DFT results

Calculations on Li4MnCl6F (I-4m2) with r2SCAN+U yield an energy separation to the next valence band of the same spin of 0.50 eV and an absolute energy difference between the majority- and minority-spin VBMs of 0.54 eV.
Calculations on a (01-12)-oriented rhombohedral Ni3C surface (terminated by Ni over Ni and C) with r2SCAN yield a WF of 4.52 eV.